ZrSe2I2 (C2/m, #12) by DSH → calculated lowest direct band-gap energy E_dir 2.535 eV
film of Pb2O3 (10-1) on LaYO3 (100) by r²SCAN+rVV10 → W_sep 1.91 J m-2, minimum atom–atom distance between film and substrate 2.15 Å, interfacial dipole energy 0.484 eV
Sr6P3N (R-3) by r²SCAN with spin–orbit coupling (remark: The undoped crystal's own electrons and holes change the coefficient by 10 μV/K or more up to 10¹⁸ per cm³ at 900 K, and the second set's often at heavier doping and lower temperature too. Those values hang on the gap, and on giving electrons and holes the same relaxation time. r2SCAN usually makes a gap too narrow; The holes are so heavy that they may hop rather than move in bands, which the calculation assumes) → S (undoped, τ ∝ 1/DOS, 900 K) -608 uV/K
BeHf4N2 (Cmcm, #63) by r2SCAN meta-GGA → theoretical density 12.52 g cm⁻³, E_hull (compound itself excluded from the hull) -14 meV atom⁻¹, energy of cohesion 6.78 eV per atom, electronic density of states at the Fermi level N(EF) 0.29 per eV per atom
M'-TaYO4 (P2/c, #13), F substituting for O, Wyckoff position 4g (0.25, 0.08, 0.6) by HSE06 hybrid DFT (remark: further charges may be stable) → (+/0) level relative to the valence band maximum 4.83 eV, (+/0) level's depth below the conduction band minimum 0.84 eV
Cs2GeF4 (P2_1/m, #11) by r2SCAN meta-GGA → electron DOS mass mde 4.0 m0, CB effective density of states at 300 K 2e+20 cm⁻³, energy of the next conduction band above the lowest one 0.00 eV, effective mass of a hole (m*h) 13 m0, density of states effective mass of holes 14 m0, effective density of states in the valence band at 300 K 1.3e+21 cm⁻³
Ca8La (I4/mmm) by r2SCAN meta-GGA → shear modulus 9.5 GPa, tensile modulus 24.4 GPa, Poisson ratio (ν) 0.28, theoretical density 1.98 g cm⁻³, B 18.6 GPa, AU 4.5
RuAl2 (I4/mmm), -0.5% uniaxial strain along [001] by r2SCAN meta-GGA → cell length a 3.126 Å, lattice parameter c 8.396 Å, theoretical density 6.277 g cm⁻³, mean NN distance 2.585 Å, min. Al–1NN distance 2.585 Å, maximum first-shell Al–neighbour separation r_max 3.126 Å [experimental value: unstrained RuAl2 (Fddd): density = 6.206 g/cm³ (X-ray)]
MAX-phase GaTi2N, uniaxial strain ε = +2.25% along [0001] by PET-OMat-S (machine-learned potential) → E_strain 4.521 meV atom⁻¹, uniaxial stress (tension positive) 4.785 GPa
CsRb2GeF7 (P4/mbm) by r²SCAN shifted to the HSE06 gap → direct optical absorption onset E_onset at 1 μm⁻¹ 9.24 eV, calculated absorption threshold measured from the band-gap energy 2.49 eV, direct optical absorption onset E_onset at 10 μm⁻¹ 9.42 eV, direct-transition absorption coefficient α(589 nm) 0.00 per μm, ideal solar conversion efficiency of a 0.5 micron thick PV cell without phonon-assisted absorption 0.0 %
InPtBa (C2/m, #12) by r2SCAN meta-GGA → PDOS(EF) of barium 5d orbitals per eV per atom of Ba 0.49, PDOS(EF) of platinum 5d orbitals per eV per atom of Pt 0.28, PDOS(EF) of indium 5s orbitals per eV per atom of In 0.048, PDOS(EF) of indium 5p orbitals per eV per atom of In 0.90
PuPa2Li3Te6 (C2/m, #12) by HSE06 hybrid DFT → calculated energy gap 0.00 eV
ordered Hf0.5Zr0.5Si2C3 (Cm, #8) by r2SCAN meta-GGA → electron band mass 0.33 m0
TiLa2S5 (Pnma, #62), at a temperature of 600 K by r2SCAN meta-GGA → lattice thermal conductivity κL in the a direction 0.99 W/m-K, lattice contribution to the b-axis thermal conductivity 1.6 W/m-K, κ_lat (c axis) 1.0 W/m-K
GaP by r²SCAN+rVV10 → theoretical density 4.16 g cm⁻³, E_hull (compound itself excluded from the hull) -438 meV atom⁻¹, energy of cohesion 3.80 eV per atom [experimental value: density = 4.13 g/cm³ (zincblende, 300 K), cohesive energy = 3.65 eV per atom (zincblende)]
V2B3 (Cmcm, #63), B 1s level, reference: ZrB2, in space group 191 by r2SCAN meta-GGA → core-electron binding energy (CEBE) measured from the Fermi level 187.84 eV, ΔBE -0.06 eV, initial-state CLS -0.02 eV, final-state screening contribution to the chemical shift -0.05 eV